Simulation summary

| formula | symmetry | functional | remark | result |
|---|---|---|---|---|
| GeSSe | P3m1 | PBEsol+D3(BJ) | - | unit-cell volume (Z = 1) 58.79 Å³ |
| C3Si2 | Imm2 | r2SCAN | - | unit-cell volume 190.6 Å³; number of atoms in the cell 20 |
| Mo4Y2O15 | P21/c | PBE+D3 | D3 may have made this false | unit-cell volume (Z = 2) 669.9 Å³ |
| TiSnS4 | P3m1 | PBE+D3(BJ) | - | unit-cell volume (6 atoms) 123.9 Å³; volume per atom 20.65 Å³ |
| karrooite (MgTi2O5) | Cmcm | SevenNet-l3i5+D3(BJ) (machine-learned potential) | - | unit-cell volume 366.6 Å³; number of formula units Z 4; volume per atom 11.46 Å³ |
| NbScO4 | P-4m2 | SCAN | - | unit-cell volume 63.24 Å³; number of atoms in the cell 6 |
| InBa2SbSe5 | Cmc21 | optB86b-vdW | - | unit-cell volume 1075 Å³; number of formula units Z 4; volume per atom 29.86 Å³ |
| La2PdZn2 | C2/m | r2SCAN | - | unit-cell volume (20 atoms) 475.8 Å³; volume per atom 23.79 Å³ |
| Pt2Rb2CsFrH4 | Amm2 | PET-MAD-S 1.6 (machine-learned potential) | - | unit-cell volume (20 atoms) 507.6 Å³ |
| Al6CuAg2 | Immm | r2SCAN | - | unit-cell volume (18 atoms) 315.2 Å³ |
| PuLi2Cl8 | C2/m | r²SCAN+rVV10 | - | unit-cell volume 618.2 Å³; number of formula units Z 2 |
| Ca2Ti5O9 | P1 | r²SCAN+U | - | unit-cell volume 177.6 Å³; number of atoms in the cell 16 |
| Sr2Pb4I11Br | Pm | rVV10 | - | unit-cell volume 770.9 Å³; number of formula units Z 1; volume per atom 42.83 Å³ |
| In3AgMg4Ba2 | P-4m2 | r2SCAN | - | unit-cell volume 292.7 Å³; number of atoms in the cell 10; volume per atom 29.27 Å³ |
| TiSnSrBaO6 | Pmm2 | rigid-ion Morse (force field) | doubtful | unit-cell volume 130.8 Å³; number of atoms in the cell 10 |
| Hf6NO | P-3 | r2SCAN | - | unit-cell volume 413.8 Å³; number of formula units Z 3; volume per atom 17.24 Å³ |